r²SCAN gives Mo₄O₃Zr₉ (space group P6₃/mmc, No. 194) a unit-cell volume (Z = 2) of 550.7 Å³ and a volume per atom of 17.21 Å³.
r2SCAN+U gives melilite-type Ca₂CoO₇Si₂ a unit-cell volume (Z = 2) of 307.0 Å³.
PET-MAD-S 1.6 (machine-learned potential) gives WRu2Si (space group P4/mmm) a unit-cell volume of 53.79 Å³ and a number of atoms in the cell of 4.
r²SCAN predicts that Co₃GeIrSi₃ (space group R3, No. 146) has a unit-cell volume (hexagonal axes, Z = 3) of 279.8 Å³.
r²SCAN predicts that S₄SrTa₂ (space group Pmm2, No. 25) has a unit-cell volume (7 atoms) of 146.3 Å³ and a volume per atom of 20.90 Å³.
r²SCAN predicts that CoFe₆Pt (space group P6̄m2, No. 187) (remark: not the ground state) has a unit-cell volume of 100.5 Å³ and a number of atoms in the cell of 8.
PET-MAD-S 1.6 (machine-learned potential) predicts that Sn₃Y (space group Pm3̄m, No. 221) has a unit-cell volume (4 atoms) of 103.8 Å³.
EAM (force field) predicts that AuCuPtTi (space group I4̄m2, No. 119) has a unit-cell volume of 120.8 Å³ and a number of formula units Z of 2.
r²SCAN predicts that BiF₆NaTl₂ (space group C2/c, No. 15) has a unit-cell volume (Z = 4) of 706.4 Å³.
GGA-PBEsol gives Be₂Ni₃Si₃ (space group R3m, No. 160) a unit-cell volume (hexagonal axes, 24 atoms) of 273.4 Å³.
GGA-PBEsol predicts that CoS₅U₂ (space group C2/c, No. 15) has a unit-cell volume of 557.8 Å³ and a number of formula units Z of 4.
PET-OMAD-S (machine-learned potential) predicts that rock salt lanthanum monoselenide has a unit-cell volume (8 atoms) of 218.2 Å³.
vdW-DF2 gives ScGaAl2N4 (space group Pmm2) a unit-cell volume (8 atoms) of 98.74 Å³.
GGA-PBEsol gives Pd2CuIn (space group P4/mmm) a unit-cell volume (4 atoms) of 59.76 Å³ and a volume per atom of 14.94 Å³.
MACE-MPA-0 (machine-learned potential) gives GeNi₃RuSi (space group Pmn2₁, No. 31) a unit-cell volume of 144.4 Å³ and a number of atoms in the cell of 12.
r2SCAN+rVV10 predicts that Li2UI6 (space group P-31c) has a unit-cell volume (18 atoms) of 650.3 Å³.